Computed values

GaMg14Sn in P4/mmm, neutral oxygen at an interstitial site (O_i), supercell size: 32 atoms, reference: pure elements
functional: LAK
remark: doubtful: it includes the strain energy of another functional's geometry
formation energy E_f: -4.24 eV

AsSbSc2Ti2 in I4mm
functional: r²SCAN
density of states at the Fermi level with spin-orbit coupling: 0.56 per eV per atom

C5H4N4O in C2/c
functional: r2SCAN+SOC
spin-orbit-induced spin splitting in the valence band: 0.00 meV
linear-in-k valence-band spin-splitting parameter: 0.00 eV Å
magnitude of the conduction-band spin splitting: 0.00 meV
SOC-induced spin-splitting parameter α (conduction band): 0.00 eV Å

Ga8MnY2 in P4/mmm
functional: r²SCAN
single-crystal elastic constant C11: 141 GPa
single-crystal elastic constant C12: 18.9 GPa
single-crystal elastic constant C13: 50.7 GPa
single-crystal elastic constant C33: 142 GPa
single-crystal elastic constant C44: 48.1 GPa
single-crystal elastic constant C66: 42.4 GPa

MnCuGa in P63/mmc, +1.6% biaxial strain in the (11-20) plane
functional: SevenNet-l3i5 (machine-learned potential)
lowest Γ-point phonon frequency excluding acoustic modes (imaginary reported as negative): 45.99 1/cm

Cl6PbRu in C2/m
functional: r2SCAN+rVV10 shifted to the HSE06 gap
long-wavelength refractive index: 2.25
electronic dielectric constant: 5.07
n at 589 nm: 2.55
long-wavelength refractive-index anisotropy: 0.412
birefringence (λ = 589 nm): 0.783
photon energy at which the direct absorption coefficient reaches 1 μm⁻¹: 1.77 eV

Au2Ca2Mg3 in C2/m
functional: r²SCAN
ε2^inter(0.5 eV): 76
ε2^inter(0.75 eV): 70
ε2^inter(1 eV): 44
ε2^inter(1.25 eV): 25
ε2^inter(1.5 eV): 17
ε2^inter(2 eV): 11

CaO3Sr2 in P-3m1, barium replacing strontium (BaSr), 1/8 substitution
functional: DSH
calculated largest eigenvalue gap in the neighborhood of the Fermi level: 6.266 eV
calculated energy gap between occupied and unoccupied states: 6.266 eV